DFT results

Q: What does MACE-MPA-0 (machine-learned potential) give for CrPO5 in #85 (remark: doubtful: it relaxed to a cell whose proportions differ from the given one's by over 8%)?
A: The unit cell volume is 197.6 Å³ and the number of formula units Z is 2.

Q: What does PET-OMat-S (machine-learned potential) give for Hg3MgSe2Te2 in #160?
A: The unit cell volume (hexagonal axes) is 789.4 Å³, the number of formula units Z is 3 and the volume per atom is 32.89 Å³.

Task: estimate the r2SCAN result for the barium gallium antimonide BaGaSb in #156.
Answer: unit cell volume (Z = 1) 97.24 Å³

Q: What does PET-MAD-S 1.6 (machine-learned potential) give for the indium aluminum arsenide In2AlAs3 in #156?
A: The unit cell volume is 159.0 Å³, the number of formula units Z is 1 and the volume per atom is 26.50 Å³.

Q: What does PBEsol give for orthorhombic lithium indium diselenide?
A: The unit cell volume is 414.8 Å³ and the number of formula units Z is 4.

Q: What does r2SCAN give for the lanthanum molybdenum nitride LaMoN3 in #33?
A: The unit cell volume (Z = 4) is 262.4 Å³.

Task: estimate the PBEsol result for CsCl-type MgRh in Pm-3m.
Answer: unit cell volume (2 atoms) 29.31 Å³ and volume per atom 14.65 Å³

Task: estimate the r2SCAN result for Au in R-3m.
Answer: unit cell volume (hexagonal axes) 158.0 Å³ and number of atoms in the cell 9

Q: What does HSE06 give for the indium aluminum selenide InAlSe2 in #140?
A: The unit cell volume is 418.6 Å³ and the number of atoms in the cell is 16.

Q: What does PBEsol give for tin disulfide in #122?
A: The unit cell volume is 329.9 Å³ and the number of atoms in the cell is 12.

Q: What does BEEF-vdW give for the barium hafnium zirconium oxide Ba2HfZrO6 in #225?
A: The unit cell volume is 601.4 Å³, the number of formula units Z is 4 and the volume per atom is 15.04 Å³.

Task: estimate the EAM (force field) result for the Zr-Ti-Au compound Zr2TiAu in #123.
Answer: unit cell volume 83.66 Å³ and number of formula units Z 1

Task: estimate the r2SCAN result for Mg2ZnSeS2 in Cmc21.
Answer: unit cell volume 546.0 Å³, number of atoms in the cell 24 and volume per atom 22.75 Å³

Task: estimate the SevenNet-0 (machine-learned potential) result for the Mn-Cu-Ga compound MnCuGa in #194.
Answer: unit cell volume (Z = 2) 80.41 Å³

Task: estimate the CHGNet 0.3.0 (machine-learned potential) result for the titanium zirconium oxide TiZrO4 in #166.
Answer: unit cell volume (hexagonal axes) 187.7 Å³ and number of atoms in the cell 18

Task: estimate the HSEsol result for the potassium zinc sulfide K2ZnS2 in #72.
Answer: unit cell volume (Z = 4) 510.8 Å³

Q: What does r2SCAN+rVV10 give for cubic lithium bismuthide?
A: The unit cell volume is 297.3 Å³ and the number of formula units Z is 4.

Q: What does r2SCAN+U give for the strontium vanadium chloride Sr2VCl6 in #14?
A: The unit cell volume is 457.2 Å³ and the number of formula units Z is 2.

Q: What does r2SCAN give for the yttrium zinc nitride Y2Zn3N4 in #156?
A: The unit cell volume (9 atoms) is 115.4 Å³ and the volume per atom is 12.82 Å³.

Q: What does PET-OMAD-S (machine-learned potential) give for the La-Ga compound LaGa3 in #12?
A: The unit cell volume (Z = 4) is 334.0 Å³.

Task: estimate the PBEsol result for BaPbZr2O6 in Pmm2.
Answer: unit cell volume (Z = 1) 145.7 Å³

Task: estimate the SOGGA result for Li2ZnSiSe2Te2 in C2.
Answer: unit cell volume 392.6 Å³ and number of atoms in the cell 16

Q: What does r2SCAN+rVV10 give for the thallium barium lanthanum selenide TlBa2LaSe4 in #10?
A: The unit cell volume (Z = 1) is 267.3 Å³.

Task: estimate the r2SCAN+U+rVV10 result for Fe2NBr3 in #71.
Answer: unit cell volume 592.1 Å³ and number of formula units Z 4

Q: What does r2SCAN give for the lithium cadmium telluride Li2CdTe2 in #11?
A: The unit cell volume is 275.1 Å³ and the number of atoms in the cell is 10.

Q: What does r2SCAN give for Hf2Ta3Pt in R-3m?
A: The unit cell volume (hexagonal axes, 18 atoms) is 343.8 Å³.

Q: What does HSE06+D3 give for P4O7Se in #2?
A: The unit cell volume (Z = 2) is 371.8 Å³.

Task: estimate the r2SCAN result for the Co-Pt-Al compound CoPtAl2 in #26.
Answer: unit cell volume 108.2 Å³ and number of atoms in the cell 8

Task: estimate the r2SCAN+U result for CrV3(PO4)6 in #146.
Answer: unit cell volume (hexagonal axes, Z = 3) 1280 Å³

Q: What does BEEF-vdW give for the titanium zinc silicide Ti6ZnSi in #200?
A: The unit cell volume (8 atoms) is 126.9 Å³ and the volume per atom is 15.86 Å³.

Q: What does PET-MAD-S 1.6 (machine-learned potential) give for InGaAl8P10 in Cm?
A: The unit cell volume is 838.8 Å³ and the number of atoms in the cell is 40.

Task: estimate the SevenNet-0 (machine-learned potential) result for the indium sulfide In4S3 in #58.
Answer: unit cell volume (28 atoms) 753.2 Å³